DFT results

Compound & Space group & Functional & Result \\
\hline
trigonal CaZn$_2$P$_2$ & P$\bar{3}$m1, trigonal & GGA-PBEsol & cell volume V 92.45 Å³; number of atoms in the cell 5; volume per atom 18.49 Å³ \\
orthorhombic InGa$_2$P$_3$ & C222, orthorhombic & GFN1-xTB (tight binding) & cell volume V (Z = 4) 561.6 Å³ \\
orthorhombic PtAl$_3$ & Cmcm, orthorhombic & rMS-RPBEl & cell volume V (16 atoms) 242.2 Å³ \\
cubic SnSO & P2$_1$3, cubic & r²SCAN & cell volume V 188.5 Å³; number of atoms in the cell 12 \\
orthorhombic LiAlI$_4$ & Pmn2$_1$, orthorhombic & r²SCAN+rVV10 & cell volume V (Z = 2) 433.0 Å³ \\
tetragonal YTaO$_4$ & I4$_1$/amd, tetragonal & r²SCAN & cell volume V (Z = 4) 351.7 Å³; volume per atom 14.66 Å³ \\
HgInGaS4 & I-4 & r²SCAN+rVV10 & cell volume V 339.4 Å³; number of formula units Z 2; volume per atom 24.24 Å³ \\
NaBaSb & P-62m & r²SCAN+rVV10 & cell volume V (Z = 3) 314.2 Å³ \\
Heusler AlV$_3$ & - & GGA-PBEsol & cell volume V (16 atoms) 214.7 Å³ \\
orthorhombic ZnLuNO & Pmma, orthorhombic & rev-vdW-DF2 & cell volume V 108.4 Å³; number of atoms in the cell 8; volume per atom 13.54 Å³ \\
VMo2 & Cmcm & r²SCAN & cell volume V (Z = 4) 177.5 Å³; volume per atom 14.79 Å³ \\
LiScSe2 & Imma & GGA-PBEsol & cell volume V 316.7 Å³; number of atoms in the cell 16 \\
monoclinic Na$_7$LiS$_4$ & Pm, monoclinic & HSE & cell volume V 243.0 Å³; number of atoms in the cell 12 \\
cubic CuAl$_2$Se$_4$ & Fd$\bar{3}$m, cubic & GGA-PBEsol & cell volume V 1131 Å³; number of formula units Z 8; volume per atom 20.19 Å³ \\
RbNiF6 & R-3m & DFT-LDA & cell volume V (hexagonal axes, 24 atoms) 301.8 Å³; volume per atom 12.58 Å³ \\
Mn2P & I4/mcm & GGA-PBEsol & cell volume V 126.2 Å³; number of formula units Z 4 \\
rhombohedral In$_3$CrO$_6$ & R$\bar{3}$, rhombohedral & r²SCAN & cell volume V (hexagonal axes, 60 atoms) 733.2 Å³; volume per atom 12.22 Å³ \\
Ti6AgAl & P-6m2 & PET-OMat-S (machine-learned potential) & cell volume V (8 atoms) 136.0 Å³ \\
tetragonal LiAlO$_2$ & P4$_1$2$_1$2, tetragonal & r²SCAN & cell volume V (Z = 4) 166.2 Å³ \\
CaLa4Te7 & P-3m1 & r²SCAN+rVV10 & cell volume V 461.0 Å³; number of formula units Z 1 \\
orthorhombic Cs$_2$CaI$_3$Cl & Immm, orthorhombic & r²SCAN & cell volume V (Z = 2) 652.9 Å³ \\
Zr3Ti3Sn2Pb & P-62m & r²SCAN & cell volume V (9 atoms) 189.9 Å³ \\
tetragonal Pb$_2$WO$_5$ & I4mm, tetragonal & GGA-PBE & cell volume V (16 atoms) 328.8 Å³ \\
tetragonal BiAlN$_2$ & P4/mmm, tetragonal & GGA-PBEsol & cell volume V 53.05 Å³; number of atoms in the cell 4 \\